| Formula | Symmetry | Theory | Smallest direct gap from eigenvalue self-consistent GW0 [eV] |
|---|---|---|---|
| Mg₂ZnBN₃ | P6₃/mmc, No. 194 | evGW0 from r²SCAN | 2.81 |